Computed values

crystal  symmetry  method  shear modulus μ [GPa]  Young's modulus E [GPa]  Poisson ratio (ν)  D_calc [g/cm³]  bulk modulus [GPa]  universal anisotropy
Cu₃Ag₂Au₃  Immm  DFT-r2SCAN  31.9  89.0  0.39  13.6  139  4.2